antiperovskite Sc₃InB [Pm3̄m] by r2SCAN -> unscreened intraband plasma energy 2.76 eV, lowest bulk plasmon energy 7.67 eV, solar absorptivity of the opaque material 51 %, light transmittance τ_v of a 10 nm layer 28 %, interband ε_2 averaged over 800–2500 nm 23
Ca₂Pd₄ZnSi₃ [P4̄m2] by r2SCAN -> unscreened intraband plasma energy 5.04 eV, unscreened plasma energy (minimum over polarisation directions) 4.21 eV, lowest bulk plasmon energy 13.67 eV, localized surface plasmon resonance quality factor −ε_1/ε_2 at 633 nm 0.95, solar absorptivity of the opaque material 31 %, light transmittance τ_v of a 10 nm layer 41 %
SrAg8In3 [R3m] by r2SCAN -> unscreened intraband plasma energy 4.80 eV, unscreened plasma energy (minimum over polarisation directions) 4.32 eV, lowest bulk plasmon energy 9.39 eV, localized surface plasmon resonance quality factor −ε_1/ε_2 at 633 nm 0.99, solar absorptivity of the opaque material 24 %, light transmittance τ_v of a 10 nm layer 27 %
Sr₃CaY₃Te₈ [R3̄m] by r2SCAN+rVV10 -> unscreened intraband plasma energy 2.25 eV, unscreened plasma energy (minimum over polarisation directions) 2.13 eV, lowest bulk plasmon energy 0.82 eV, width of the transparency window above the plasmon 0.09 eV, solar absorptivity of the opaque material 77 %, light transmittance τ_v of a 10 nm layer 83 %
Sc₃RuB₇ [Cmcm] by r2SCAN -> unscreened intraband plasma energy 2.11 eV, unscreened plasma energy (minimum over polarisation directions) 1.89 eV, lowest bulk plasmon energy 20.00 eV, solar absorptivity of the opaque material 53 %, light transmittance τ_v of a 10 nm layer 28 %, spectral width of the hyperbolic regime 0.00 eV
Sc₂Ni₃Ru [R3̄m] by r2SCAN -> unscreened intraband plasma energy 3.68 eV, unscreened plasma energy (minimum over polarisation directions) 3.56 eV, lowest bulk plasmon energy 9.74 eV, localized surface plasmon resonance quality factor −ε_1/ε_2 at 633 nm 0.37, solar absorptivity of the opaque material 34 %, light transmittance τ_v of a 10 nm layer 19 %
Pd₂PtZn [P4/mmm] by r2SCAN -> unscreened intraband plasma energy 6.26 eV, unscreened plasma energy (minimum over polarisation directions) 5.14 eV, localized surface plasmon resonance quality factor −ε_1/ε_2 at 633 nm 0.53, solar absorptivity of the opaque material 32 %, light transmittance τ_v of a 10 nm layer 27 %, spectral width of the hyperbolic regime 0.00 eV
HgAs₂ [C2/m] by r2SCAN+rVV10 -> unscreened intraband plasma energy 2.43 eV, unscreened plasma energy (minimum over polarisation directions) 1.86 eV, lowest bulk plasmon energy 15.28 eV, solar absorptivity of the opaque material 52 %, light transmittance τ_v of a 10 nm layer 22 %, spectral width of the hyperbolic regime 0.00 eV